[DFT (r2SCAN)] monoclinic SrHfGe2O7 in #5, temperature: 300 K: median phonon group velocity (heat-carrying modes, minimum-κ direction) = 2.1 km s⁻¹, median τ of heat-carrying phonons along the direction of lowest κ = 6.1 ps
[r²SCAN+rVV10] monoclinic palladium diselenide in #14, temperature: 600 K: median phonon group velocity (heat-carrying modes, minimum-κ direction) = 1.1 km s⁻¹, median τ of heat-carrying phonons along the direction of lowest κ = 21 ps
[DFT (r2SCAN)] Pr4O4Se3 in Amm2, at 300 K: median group velocity of heat-carrying phonons along the direction of highest thermal conductivity = 1.6 km s⁻¹, median relaxation time τ of the heat carriers in the direction of maximum thermal conductivity = 8.6 ps
[r²SCAN+rVV10] CrMoS4 in P-6m2, at 300 K: median phonon group velocity (heat-carrying modes, minimum-κ direction) = 1.8 km s⁻¹, median τ of heat-carrying phonons along the direction of lowest κ = 82 ps
[DFT (r2SCAN)] trigonal AgZnRhF6 (silver zinc rhodium fluoride) in #163, temperature: 300 K: median group velocity of heat-carrying phonons along the direction of highest thermal conductivity = 1.4 km s⁻¹, median relaxation time τ of the heat carriers in the direction of maximum thermal conductivity = 4.0 ps
[DFT (r2SCAN)] hexagonal Sm3AgSiS7 in #173, temperature: 600 K: median group velocity of heat-carrying phonons along the direction of highest thermal conductivity = 1.8 km s⁻¹, median relaxation time τ of the heat carriers in the direction of maximum thermal conductivity = 4.2 ps
[DFT (r2SCAN)] orthorhombic HoSeF in #62, temperature: 300 K: median group velocity of heat-carrying phonons along the direction of highest thermal conductivity = 1.7 km s⁻¹, median relaxation time τ of the heat carriers in the direction of maximum thermal conductivity = 9.9 ps
[r²SCAN+rVV10] orthorhombic BaTm2Se4 (barium thulium selenide) in #62, temperature: 300 K: median phonon group velocity (heat-carrying modes, minimum-κ direction) = 1.4 km s⁻¹, median τ of heat-carrying phonons along the direction of lowest κ = 22 ps
[r²SCAN+U] monoclinic cobalt(II) pyrophosphate in #14, temperature: 300 K: median vg of heat-carrying phonons = 3.0 km s⁻¹
[r²SCAN+U] trigonal ZnMnIrO6 (zinc manganese iridium oxide) in #163, temperature: 300 K: median group velocity of heat-carrying phonons along the direction of highest thermal conductivity = 2.7 km s⁻¹, median relaxation time τ of the heat carriers in the direction of maximum thermal conductivity = 15 ps
[DFT (r2SCAN)] hexagonal lanthanum heptatantalate in #188, temperature: 300 K: median group velocity of heat-carrying phonons along the direction of highest thermal conductivity = 2.9 km s⁻¹
[r²SCAN+rVV10] orthorhombic BaGa2Se4 (barium gallium selenide) in #66, temperature: 600 K: median phonon group velocity (heat-carrying modes, minimum-κ direction) = 1.3 km s⁻¹, median τ of heat-carrying phonons along the direction of lowest κ = 11 ps
[DFT (r2SCAN)] tetragonal ErBi2O4Cl in #123, temperature: 300 K: median phonon group velocity (heat-carrying modes, minimum-κ direction) = 1.2 km s⁻¹, median τ of heat-carrying phonons along the direction of lowest κ = 24 ps
[r²SCAN+rVV10] Sr2BiGaSe5 in Cmc21, at 600 K: median phonon group velocity (heat-carrying modes, minimum-κ direction) = 1.3 km s⁻¹, median τ of heat-carrying phonons along the direction of lowest κ = 8.6 ps
[r²SCAN+rVV10] orthorhombic AsPO4 in #62, temperature: 300 K: median group velocity of heat-carrying phonons along the direction of highest thermal conductivity = 3.1 km s⁻¹, median relaxation time τ of the heat carriers in the direction of maximum thermal conductivity = 4.0 ps
[r²SCAN+rVV10] monoclinic Al3AsSe3 in #8, temperature: 300 K: median phonon group velocity (heat-carrying modes, minimum-κ direction) = 1.6 km s⁻¹, median τ of heat-carrying phonons along the direction of lowest κ = 40 ps
[r²SCAN+rVV10] orthorhombic diphosphorus trisulfide in #31, temperature: 600 K: median phonon group velocity (heat-carrying modes, minimum-κ direction) = 1.7 km s⁻¹, median τ of heat-carrying phonons along the direction of lowest κ = 4.8 ps
[r²SCAN+rVV10] Rb2PbTh2Te6 in C2/m, at 300 K: median phonon group velocity (heat-carrying modes, minimum-κ direction) = 0.71 km s⁻¹, median τ of heat-carrying phonons along the direction of lowest κ = 15 ps
[DFT (r2SCAN)] Gd2O3 in Ia-3, at 300 K: median vg of heat-carrying phonons = 2.6 km s⁻¹, median heat-carrier lifetime = 45 ps
[DFT (r2SCAN)] AgMg(CO3)2 in P-1, at 600 K: median phonon group velocity (heat-carrying modes, minimum-κ direction) = 1.8 km s⁻¹, median τ of heat-carrying phonons along the direction of lowest κ = 3.4 ps
[DFT (r2SCAN)] orthorhombic BaAu2P4 (barium gold phosphide) in #70, temperature: 300 K: median phonon group velocity (heat-carrying modes, minimum-κ direction) = 1.1 km s⁻¹, median τ of heat-carrying phonons along the direction of lowest κ = 18 ps
[r²SCAN+rVV10] rhombohedral HgGa4Sb4Te in #160, temperature: 300 K: median group velocity of heat-carrying phonons along the direction of highest thermal conductivity = 1.3 km s⁻¹, median relaxation time τ of the heat carriers in the direction of maximum thermal conductivity = 14 ps
[DFT (r2SCAN)] orthorhombic MgTeO4 in #65, temperature: 600 K: median group velocity of heat-carrying phonons along the direction of highest thermal conductivity = 3.7 km s⁻¹, median relaxation time τ of the heat carriers in the direction of maximum thermal conductivity = 3.8 ps
[DFT (r2SCAN)] tetragonal GdBi2O4Cl in #123, temperature: 600 K: median group velocity of heat-carrying phonons along the direction of highest thermal conductivity = 2.0 km s⁻¹, median relaxation time τ of the heat carriers in the direction of maximum thermal conductivity = 4.8 ps
[r²SCAN+rVV10] KGdS2 in R-3m, at 600 K: median phonon group velocity (heat-carrying modes, minimum-κ direction) = 1.6 km s⁻¹, median τ of heat-carrying phonons along the direction of lowest κ = 13 ps
[DFT (r2SCAN)] hexagonal Mo9Se11 (molybdenum selenide) in #176, temperature: 300 K: median phonon group velocity (heat-carrying modes, minimum-κ direction) = 1.2 km s⁻¹, median τ of heat-carrying phonons along the direction of lowest κ = 33 ps
[DFT (r2SCAN)] RbPt(SO4)2 in P-1, at 600 K: median group velocity of heat-carrying phonons along the direction of highest thermal conductivity = 1.5 km s⁻¹, median relaxation time τ of the heat carriers in the direction of maximum thermal conductivity = 1.2 ps
[r²SCAN+rVV10] monoclinic CuSe2Br in #14, temperature: 300 K: median group velocity of heat-carrying phonons along the direction of highest thermal conductivity = 1.3 km s⁻¹, median relaxation time τ of the heat carriers in the direction of maximum thermal conductivity = 13 ps
[DFT (r2SCAN)] monoclinic Al4SiO8 in #12, temperature: 300 K: median phonon group velocity (heat-carrying modes, minimum-κ direction) = 3.7 km s⁻¹, median τ of heat-carrying phonons along the direction of lowest κ = 11 ps
[DFT (r2SCAN)] orthorhombic Ca3GaAs3 (calcium gallium arsenide) in #62, temperature: 300 K: median phonon group velocity (heat-carrying modes, minimum-κ direction) = 2.0 km s⁻¹, median τ of heat-carrying phonons along the direction of lowest κ = 8.7 ps
[DFT (r2SCAN)] orthorhombic Rb2LiPO4 in #36, temperature: 300 K: median phonon group velocity (heat-carrying modes, minimum-κ direction) = 1.5 km s⁻¹, median τ of heat-carrying phonons along the direction of lowest κ = 4.6 ps
[DFT (r2SCAN)] trigonal ZnPtTeO6 in #163, temperature: 300 K: median group velocity of heat-carrying phonons along the direction of highest thermal conductivity = 2.7 km s⁻¹, median relaxation time τ of the heat carriers in the direction of maximum thermal conductivity = 15 ps